Computed values

WTe2 in P-6m2
functional: r²SCAN+rVV10
remark: without LO-TO splitting
maximum zone-center phonon frequency (no LO-TO splitting): 247 cm^-1

Zr2TaNbO8F2 in P2
functional: PBEsol
remark: without LO-TO splitting
maximum zone-center phonon frequency (no LO-TO splitting): 893 cm^-1

TaCrN (tantalum chromium nitride) in No. 129, keeping the ZrCrN lattice
functional: HSE06
remark: without LO-TO splitting
maximum zone-center phonon frequency (no LO-TO splitting): 557 cm^-1

Sr-Mg-Au-Ga compound SrMgAu₂Ga₂ in No. 164
functional: PET-OMat-S (machine-learned potential)
remark: without LO-TO splitting
maximum zone-center phonon frequency (no LO-TO splitting): 202 cm^-1

V-Pd compound VPd₂ in No. 71
functional: PET-MAD-S 1.6 (machine-learned potential)
remark: without LO-TO splitting
maximum zone-center phonon frequency (no LO-TO splitting): 231 cm^-1

C₆H₆N₂O₂Te in No. 2, at 1.5 gigapascals
functional: rVV10
remark: without LO-TO splitting
maximum zone-center phonon frequency (no LO-TO splitting): 3332 cm^-1

CaO₁₂P₃TiW in No. 9
functional: r²SCAN+U
remark: without LO-TO splitting
maximum zone-center phonon frequency (no LO-TO splitting): 1225 cm^-1

Ca4Zn2N2AsP in Pm
functional: MACE-MPA-0+D3(BJ) (machine-learned potential)
remark: without LO-TO splitting
maximum zone-center phonon frequency (no LO-TO splitting): 569 cm^-1